{"compound": "O6SnSr2Ti", "space_group": "P4/mmm, #123", "method": "CHGNet 0.3.0 (machine-learned potential)", "volume of the conventional unit cell [Å³]": 131.2, "number of atoms in the cell": 10, "volume per atom [Å³]": 13.12}
{"compound": "Mg2B3C", "space_group": "Pmm2", "method": "r2SCAN", "volume of the conventional unit cell [Å³]": 53.52, "number of atoms in the cell": 6}
{"compound": "CuNb2Te4", "space_group": "P21/m, #11", "method": "r2SCAN+rVV10", "volume of the conventional unit cell (Z = 2) [Å³]": 341.2}
{"compound": "monoclinic fergusonite lutetium orthoniobate", "method": "HSE06", "volume of the conventional unit cell [Å³]": 286.3, "number of atoms in the cell": 24}
{"compound": "PdInBi", "space_group": "P63mc", "method": "MS-B86bl", "volume of the conventional unit cell [Å³]": 145.7, "number of formula units Z": 2}
{"compound": "In4IrPd3", "space_group": "P4/mmm, #123", "method": "r2SCAN", "volume of the conventional unit cell [Å³]": 138.0, "number of atoms in the cell": 8}
{"compound": "Hg2Mg3S4Te", "space_group": "Imm2, #44", "method": "HSE06", "volume of the conventional unit cell [Å³]": 514.1, "number of formula units Z": 2}
{"compound": "hauerite (MnS2)", "space_group": "Pa-3", "method": "rVV10", "volume of the conventional unit cell [Å³]": 174.7, "number of formula units Z": 4}
{"compound": "Fe2IrPt3Rh3", "space_group": "Cm, #8", "method": "PBEsol", "remark": "not the ground state", "volume of the conventional unit cell (18 atoms) [Å³]": 246.5}
{"compound": "dibismuth tetroxide", "space_group": "C2/c, #15", "method": "r2SCANh", "volume of the conventional unit cell [Å³]": 339.6, "number of atoms in the cell": 24}
{"compound": "C2HfTa", "space_group": "R-3m, #166", "method": "PET-MAD-S 1.6 (machine-learned potential)", "volume of the conventional unit cell (hexagonal axes) [Å³]": 140.6, "number of formula units Z": 3}
{"compound": "As6GaIn6Sb", "space_group": "R3m, #160", "method": "PET-OMat-S (machine-learned potential)", "volume of the conventional unit cell (hexagonal axes, 42 atoms) [Å³]": 1252, "volume per atom [Å³]": 29.82}
{"compound": "B2H6Sr", "space_group": "R3m, #160", "method": "r2SCAN+rVV10", "volume of the conventional unit cell (hexagonal axes) [Å³]": 274.6, "number of formula units Z": 3}
{"compound": "CmMnPO", "space_group": "P4/nmm, #129", "method": "r2SCAN", "volume of the conventional unit cell (8 atoms) [Å³]": 135.0, "volume per atom [Å³]": 16.88}
{"compound": "SiTaV", "space_group": "P4/nmm, #129", "method": "LDA", "volume of the conventional unit cell [Å³]": 83.95, "number of formula units Z": 2}
{"compound": "CrO2Pd", "space_group": "C2/m, #12", "method": "PBE", "volume of the conventional unit cell [Å³]": 90.85, "number of formula units Z": 2, "volume per atom [Å³]": 11.36}
{"compound": "Cr3I7Se", "space_group": "P3m1, #156", "method": "r2SCAN+rVV10", "volume of the conventional unit cell (Z = 1) [Å³]": 344.1}
{"compound": "GeHgSb2", "space_group": "R-3m, #166", "method": "HSE06", "volume of the conventional unit cell (hexagonal axes, 12 atoms) [Å³]": 302.6, "volume per atom [Å³]": 25.22}
{"compound": "Pd2ScTi", "space_group": "P4/mmm, #123", "method": "PBEsol", "volume of the conventional unit cell (Z = 1) [Å³]": 65.79}
{"compound": "Cl6CsMnY", "space_group": "P-31m, #162", "method": "PET-OMat-S (machine-learned potential)", "volume of the conventional unit cell [Å³]": 631.3, "number of atoms in the cell": 18}
{"compound": "Cd4Se3Te", "space_group": "P-43m, #215", "method": "PBE+D3(BJ)", "volume of the conventional unit cell [Å³]": 243.6, "number of atoms in the cell": 8}
{"compound": "Pb4SSeTe2", "space_group": "Cm, #8", "method": "PBEsol", "volume of the conventional unit cell (16 atoms) [Å³]": 470.1}
{"compound": "Hf2NiPtSn2", "space_group": "R3m, #160", "method": "PBEsol", "volume of the conventional unit cell (hexagonal axes) [Å³]": 353.5, "number of formula units Z": 3, "volume per atom [Å³]": 19.64}
{"compound": "Bi3Ga4P", "space_group": "P-43m, #215", "method": "PBEsol", "volume of the conventional unit cell (8 atoms) [Å³]": 227.1}
{"compound": "BiIn3O6", "space_group": "R3, #146", "method": "BLYP", "volume of the conventional unit cell (hexagonal axes, 30 atoms) [Å³]": 449.0, "volume per atom [Å³]": 14.97}
{"compound": "Na3CoO3", "space_group": "I-43m", "method": "SevenNet-l3i5 (machine-learned potential)", "volume of the conventional unit cell (56 atoms) [Å³]": 879.8}
{"compound": "As2PtRb4", "space_group": "R-3m, #166", "method": "LDA", "volume of the conventional unit cell (hexagonal axes, Z = 3) [Å³]": 752.5}
{"compound": "C5GeSi4", "space_group": "Cm, #8", "method": "PBEsol", "volume of the conventional unit cell [Å³]": 216.4, "number of atoms in the cell": 20}
{"compound": "BaGaPt2", "space_group": "P63/mmc, #194", "method": "r2SCAN", "volume of the conventional unit cell [Å³]": 190.1, "number of formula units Z": 2}
{"compound": "In3Sn2", "space_group": "Fmmm, #69", "method": "PBEsol", "volume of the conventional unit cell (20 atoms) [Å³]": 519.3}
{"compound": "aluminium orthophosphate", "space_group": "I-4, #82", "method": "LDA", "volume of the conventional unit cell [Å³]": 180.6, "number of formula units Z": 2}
{"compound": "Nb2Sn2S5Se3", "space_group": "Cm", "method": "rev-vdW-DF2", "volume of the conventional unit cell (24 atoms) [Å³]": 562.3, "volume per atom [Å³]": 23.43}